Simulation summary

When NbRu2Al3 (space group P4/mmm, no. 123) is calculated with PET-OMat-S (machine-learned potential), the unit-cell volume is 88.29 Å³, the number of formula units Z is 1 and the volume per atom is 14.71 Å³.
When Mn6FeCoNi4 (space group I4/mmm) is calculated with r2SCAN, the unit-cell volume (24 atoms) is 292.2 Å³.
We ran EAM (force field) on ZrAgCu (space group P-6m2, no. 187) and found that its cell volume V is 52.08 Å³, its number of atoms in the cell is 3 and its volume per atom is 17.36 Å³.
We ran r²SCAN+rVV10 on BaSrCu3 (space group P3m1, no. 156) and found that its volume of the unit cell is 138.8 Å³ and its number of atoms in the cell is 5.
We ran r2SCAN on Cd2OSe (space group Cmc21, no. 36) and found that its unit-cell volume is 325.4 Å³ and its number of formula units Z is 4.
We ran r²SCAN+rVV10 on InAl3As4 (space group P-43m) and found that its unit cell volume is 191.4 Å³, its number of atoms in the cell is 8 and its volume per atom is 23.93 Å³.
We ran r2SCAN on Al4TiO8 (space group C2/m, no. 12) and found that its cell volume (26 atoms) is 264.4 Å³.
When MnGeO4 (space group P2/c, no. 13) is calculated with r2SCAN, the volume of the conventional unit cell is 109.8 Å³ and the number of atoms in the cell is 12.
We ran PET-MAD-S 1.6 (machine-learned potential) on La2GaAl2Ge (space group P-6m2, no. 187) and found that its cell volume (Z = 1) is 144.2 Å³.
We ran PBEsol on Na3BN2 (space group P21/c, no. 14) and found that its volume of the unit cell is 328.1 Å³ and its number of formula units Z is 4.
When Cs2AgSbF6 (space group Fm-3m, no. 225) is calculated with vdW-DF, the conventional cell volume is 850.9 Å³, the number of atoms in the cell is 40 and the volume per atom is 21.27 Å³.
When LiNbOsSi (space group F-43m, no. 216) is calculated with MACE-MPA-0+D3(BJ) (machine-learned potential), the volume of the unit cell (16 atoms) is 216.4 Å³.
When LaMn2Sn2 (space group I4/mmm, no. 139) is calculated with r2SCAN (remark: not the ground state), the unit-cell volume (10 atoms) is 241.8 Å³.
When AuBi (space group P21/m, no. 11) is calculated with r2SCAN, the unit cell volume (4 atoms) is 97.88 Å³ and the volume per atom is 24.47 Å³.
We ran PET-OMAD-S (machine-learned potential) on Zn3HgGe2Te8 (space group C2, no. 5) and found that its cell volume is 831.5 Å³ and its number of atoms in the cell is 28.
We ran WC on zincite (zinc oxide) and found that its unit cell volume (Z = 2) is 47.57 Å³.
When zinc-blende SnGe is calculated with r²SCAN+SOC, the cell volume V is 230.3 Å³, the number of formula units Z is 4 and the volume per atom is 28.79 Å³.
When Al2BAs3 (space group Cc, no. 9) is calculated with HSEsol, the cell volume is 457.9 Å³ and the number of formula units Z is 4.
We ran PBEsol on GaAlN2 (space group R-3m) and found that its unit cell volume (hexagonal axes, 24 atoms) is 212.3 Å³ and its volume per atom is 8.847 Å³.
When TiAlNb5Ru7 (space group Amm2) is calculated with PET-OMat-S (machine-learned potential), the cell volume V is 436.2 Å³ and the number of formula units Z is 2.
When Pt6ZnGa (space group Cmmm, no. 65) is calculated with LDA, the conventional cell volume (16 atoms) is 232.5 Å³.
When Ta4CuAg2 (space group Cmmm, no. 65) is calculated with PBEsol, the unit cell volume (14 atoms) is 229.7 Å³.
We ran rMS-RPBEl on Ru2NiPtSi2 (space group P4/mmm) and found that its unit-cell volume is 76.11 Å³ and its number of atoms in the cell is 6.
We ran r2SCAN on RhIrB2 (space group Pmma) and found that its volume of the unit cell (Z = 2) is 82.24 Å³.
We ran PBE on In2Al2P3As (space group Cm, no. 8) and found that its unit cell volume is 387.4 Å³ and its number of formula units Z is 2.
We ran MACE-MPA-0+D3(BJ) (machine-learned potential) on K2CuBiCl6 (space group Fm-3m) and found that its unit cell volume (Z = 4) is 1115 Å³.
We ran r2SCAN on ScRh3Ge2 (space group P6mm, no. 183) and found that its volume of the unit cell is 98.46 Å³ and its number of atoms in the cell is 6.
We ran PBEsol on La3AlO (space group Pm-3m, no. 221) and found that its unit-cell volume (5 atoms) is 122.8 Å³.
When CuInTeS (space group Cc, no. 9) is calculated with HSE06+D3, the conventional cell volume is 391.2 Å³, the number of atoms in the cell is 16 and the volume per atom is 24.45 Å³.
We ran AM05 on GeTiO3 (space group P4mm, no. 99) and found that its volume of the conventional unit cell is 63.06 Å³, its number of atoms in the cell is 5 and its volume per atom is 12.61 Å³.
When LaYPd2 (space group Pm, no. 6) is calculated with MS-B86bl, the volume of the conventional unit cell is 95.70 Å³ and the number of formula units Z is 1.
When MnCo2Ge (space group Fm-3m, no. 225) is calculated with r2SCAN, the volume of the unit cell is 184.0 Å³ and the number of formula units Z is 4.